First-principles data

TaBiPb2O6 (Amm2) by PBEsol => volume of the unit cell 332.8 Å³, number of formula units Z 2
IrNi2O5 (P-1) by r²SCAN+U => unit-cell volume (Z = 2) 167.4 Å³, volume per atom 10.46 Å³
V2CuO6 (Amm2) by OFR2 => volume of the unit cell (Z = 2) 255.7 Å³
Sr3P2H4 (C2/m) by r²SCAN+rVV10 => volume of the conventional unit cell (18 atoms) 347.4 Å³, volume per atom 19.30 Å³
Ag4SrBaGe2Si2 (Amm2) by PET-OMAD-S (machine-learned potential) => volume of the unit cell 417.0 Å³, number of formula units Z 2, volume per atom 20.85 Å³
GaCrMoC (P-3m1) by PBEsol => unit-cell volume (Z = 2) 94.96 Å³, volume per atom 11.87 Å³
rhombohedral perovskite NbKO3 by PBE => conventional cell volume (hexagonal axes, 15 atoms) 200.8 Å³
GdNi2Zn3 (P6/mmm) by r2SCAN => volume of the unit cell 91.26 Å³, number of formula units Z 1, volume per atom 15.21 Å³
Al3Ti (P4/mmm) by MACE-MPA-0 (machine-learned potential) => unit cell volume (4 atoms) 65.12 Å³
HfWS4 (P-6m2) by r²SCAN+D3(BJ) => unit cell volume (Z = 1) 118.9 Å³
ScNaP2S6 (Fdd2) by r2SCAN => cell volume V 2030 Å³, number of atoms in the cell 80
SnAg (P-3m1) by LDA => volume of the unit cell (4 atoms) 84.09 Å³
GdCa2O3 (P-3m1) by HSE06 => unit cell volume 83.94 Å³, number of atoms in the cell 6, volume per atom 13.99 Å³
Ga2Ni3IrCo2 (P-4m2) by LDA => cell volume (8 atoms) 89.90 Å³
TaHf3C4 (R-3m) by r2SCAN => unit cell volume (hexagonal axes) 290.4 Å³, number of formula units Z 3
Ga3N2Sb (I-4m2) by PET-OMAD-S (machine-learned potential) => unit cell volume (Z = 2) 194.0 Å³, volume per atom 16.17 Å³
MoTaLiO6 (P31c) by LDA => cell volume V (18 atoms) 187.7 Å³, volume per atom 10.43 Å³
NiPtSi (P42/mmc) by r2SCAN => unit cell volume (Z = 2) 83.69 Å³, volume per atom 13.95 Å³
CdBe4S5 (I-4m2) by r2SCAN => cell volume V (20 atoms) 325.4 Å³
GaV (Cmcm) by HSE06 => volume of the unit cell 111.2 Å³, number of formula units Z 4
Ru2Ni (P4/nmm) by LDA => unit cell volume 73.32 Å³, number of atoms in the cell 6
Cs2SiSe4 (C2/m) by r²SCAN+rVV10 => conventional cell volume 977.2 Å³, number of atoms in the cell 28
Al2InP3 (R3) by PBE => conventional cell volume (hexagonal axes) 811.5 Å³, number of formula units Z 6
MnSrRb2Br6 (Fm-3m) by r²SCAN+U+rVV10 => volume of the conventional unit cell 1402 Å³, number of formula units Z 4, volume per atom 35.06 Å³